Computed values

Within G0W0 from r²SCAN (with r²SCAN's spin-orbit coupling added), orthorhombic CsYZnTe₃ (cesium yttrium zinc telluride) in Cmcm, orthorhombic is found to have a calculated Eg,dir − Eg (G0W0+SOC) of 0.01 eV.